Calculated properties

* Bi(0001)–rock salt-structured LiCl(001) interface: r2SCAN+rVV10 (remark: this method failed a lab check: a work of adhesion's change between two substrates) work of separation W$_{sep}$ 0.22 J/m², W$_{adh}$ (upper limit 2 × metal surface energy) 0.22 J/m²
* BaSrHfSnO$_6$ [F$\bar{4}$3m, #216], electrons as charge carriers: HSE06+SOC thermoelectric power (TEP) at 900 K with doping of 1e+18 per cubic centimetre -507 μV K⁻¹, thermoelectric power (TEP) at 900 K with doping of 1e+19 per cubic centimetre -311 μV K⁻¹, thermoelectric power (TEP) at 900 K with doping of 1e+20 per cubic centimetre -140 μV K⁻¹
* C4H2N4S4 [C2/c], at 4.5 GPa: HSE06+D3 computed E$_{gap}$ 4.15 eV
* Mn$_2$NbS$_6$ [C2/m, #12]: r2SCAN+rVV10 sliding barrier ΔE$_{slide}$ 2.38 meV/Å^2
* La$_2$Zr$_2$O$_7$(110) [Fd$\bar{3}$m] grown on PrAlO$_3$(10$\bar{1}$4) [R$\bar{3}$c]: r2SCAN+rVV10 with HSE06 band edges (remark: 4f levels left out) VBO (film − the substrate) 0.534 eV, CBO (film − the substrate) 0.636 eV
* Zr$_2$Co$_2$In [P4/mbm, #127], (100) facet, terminated by Zr over Co: DFT (r2SCAN) surface formation energy 1.94 J/m²
* Sc$_6$GaZn [Amm2, #38]: DFT (r2SCAN) average volume per atom 21.1 Å³ per atom
* Zr$_5$Sn$_2$C$_3$ [R$\bar{3}$m, #166]: DFT (r2SCAN) Zr-4d N(E$_F$) per eV per Zr atom 0.40, Sn-5s N(E$_F$) per eV per Sn atom 0.019, Sn-5p N(E$_F$) per eV per Sn atom 0.20, C-2p N(E$_F$) per eV per C atom 0.055